According to GGA-PBEsol, In2Al4N3P3 (space group #156) has a volume per atom of 16.6 Å3/atom.
According to r2SCAN+rVV10 shifted to the HSE06 gap, Tl2Sm2NpS6 (space group #12) has a long-wavelength index of refraction of 2.42, an optical dielectric constant of 5.86, a refractive index at 589 nm of 2.58, a Δn (long-wavelength limit) of 0.072, an optical anisotropy Δn (589 nm) of 0.111 and a photon energy hν at the 1 per micron onset of direct absorption of 2.57 eV.
According to r2SCAN+rVV10, P4/nmm LaOF(100) on F-43m BP(110) has an interfacial work of separation of 0.356 J m⁻², a shortest distance across the interface of 3.11 Å and an interfacial dipole shift of -0.639 eV.
At the HSE level, the (010) surface of Sr3CaSn4O12 (space group Pm) (ending in O over O and 2 Sn, from the bulk band edges) shows a surface ionization potential (IP) of 6.98 eV.
According to r²SCAN, Mn3Fe3OsN7 (space group #146) (ISPIN = 1) has a density of 7.66 g/cc, an atomization energy per atom of 4.69 eV per atom and an electronic density of states at the Fermi level N(E_F) of 0.696 per eV per atom.
According to r²SCAN, Rb3AgMo2O8 (space group #164) has a CBM effective mass of 5.90 m₀.
At the HSE06+SOC level, conduction electrons in GaAl2P3 (space group #9) shows a peak thermoelectric power factor per relaxation time at 300 K of 9.2 ×10¹⁰ W/(m K² s), a peak thermoelectric power factor per relaxation time at 600 K of 25 ×10¹⁰ W/(m K² s) and a peak thermoelectric power factor per relaxation time at 900 K of 47 ×10¹⁰ W/(m K² s).
According to r²SCAN, Co3C2 (space group #164) has an enthalpy of formation of 0.04 eV per atom.
According to r²SCAN, Zr3PbC2 MAX phase (ISPIN = 1) has a bulk modulus B of 148 GPa.
According to r2SCAN+rVV10, Pb3GeTe4(100) surface (space group #221) has a specific surface energy of 0.30 J m⁻².
According to r2SCAN+SOC, Y2Ru3Ge5 (space group #72) (remark: The undoped crystal's own electrons and holes change the coefficient by 10 μV/K or more up to 10²⁰ per cm³ at 300 K, up to 10²¹ at 600 K and up to 10²¹ at 900 K, and the second set's often at heavier doping and lower temperature too. Those values hang on the overlap, and on giving electrons and holes the same relaxation time. HSE06 gives these bands no gap) has a thermoelectric power of the undoped crystal parallel to the a axis at 300 K of 4 uV/K, a thermoelectric power of the undoped crystal parallel to the a axis at 600 K of 10 uV/K, a thermoelectric power of the undoped crystal parallel to the a axis at 900 K of 15 uV/K, an undoped thermopower at 300 K with ∇T along b of -10 uV/K, an undoped thermopower at 600 K with ∇T along b of 3 uV/K and an undoped thermopower at 900 K with ∇T along b of 5 uV/K.
At the r²SCAN level, Sc3RuIn3Ge2 (space group #189) shows a dip position in the reflection spectrum of 650 nm and a dip reflectance of 47 %.